Task: estimate the r²SCAN+U+rVV10 result for Cl6In2TlV in No. 14.
Answer: avg. Bader charge (Tl) 0.73 e, avg. Bader charge (In) 0.83 e, avg. Bader charge (V) 1.76 e and avg. Bader charge (Cl) -0.69 e

Task: estimate the r²SCAN+rVV10 with HSE06 band edges result for 1L WS2 supported on CuZn(110) (remark: this method failed a lab check: a barrier's change between two contacts, against spectra).
Answer: n-type barrier height 0.533 eV and p-type barrier height 1.53 eV

Q: What does r2SCAN meta-GGA give for PdRhZn2 in No. 225?
A: The formation energy is -0.56 eV atom⁻¹.

Q: What does r²SCAN+rVV10 give for a configurationally random alloy of (Bi0.875Ir0.125)2Te3 in No. 166?
A: The ΔE_mix is 11.8 meV per atom, the mixing enthalpy interaction parameter is 0.269 eV per shared site, the volumetric mass density is 7.83 g cm⁻³ and the excess volume relative to Vegard's law is 1.3 %.

Q: What does r2SCAN meta-GGA give for CsSc2F7 in Cmmm?
A: The Vzz(Cs) is -10.1 ×10²¹ V/m², the Cs quadrupolar asymmetry parameter ηQ is 0.91, the magnitude of CQ(Cs) is 0.834 MHz, the frequency of the uppermost Cs NQR line is 0.163 MHz, the Vzz(Sc) is -2.50 ×10²¹ V/m² and the Sc quadrupolar asymmetry parameter ηQ is 0.04.

Q: What does r2SCAN meta-GGA give for magnesium niobate (MgNb2O6) in No. 12?
A: The electron effective mass along [010] is 0.97 m_e, the electron effective mass at 9° from the normal to the bc plane is 2.8 m_e and the electron effective mass at 9° from the c axis is 7.6 m_e.

Q: What does r²SCAN with spin–orbit coupling give for electron carriers in Na2S2Zn in No. 72?
A: The S at carrier concentration 1e+18 cm⁻³ and T = 900 K is -472 μV/K, the S at carrier concentration 1e+19 cm⁻³ and T = 900 K is -278 μV/K and the S at carrier concentration 1e+20 cm⁻³ and T = 900 K is -112 μV/K.

Task: estimate the r2SCAN meta-GGA result for CoGa2Ru in No. 123.
Answer: unscreened free-electron (Drude) plasma energy 4.61 eV, lowest volume plasmon energy Ep 20.01 eV, plasmonic figure of merit −ε′/ε″ at 633 nm 0.06, αs (opaque sample) 44 %, T_vis of a 10 nm film 27 % and mean ε2 over 800–2500 nm (interband only, no Drude term) 29

Task: estimate the r2SCAN meta-GGA result for Cu2EuF8K in No. 97.
Answer: E_hull 16 meV per atom, cohesive energy per atom 4.26 eV atom⁻¹ and volumetric mass density 4.68 g cm⁻³

Task: estimate the Meep, on r²SCAN result for Al3Mn2 in No. 213.
Answer: dense-line contrast of the mask 91.7 % and mask-induced best-focus difference between two pitches 11.4 nm

Q: What does r²SCAN+rVV10 give for KCrP2Se5S2 in C2?
A: The separation of the two highest valence bands in the VBM spin channel is 0.01 eV.

Q: What does r²SCAN+rVV10 give for a (110) slab of Ga5Ni4Ru in No. 123 (film 4.2 angstroms in thickness)?
A: The calculated VBM–CBM gap is 0.00 eV.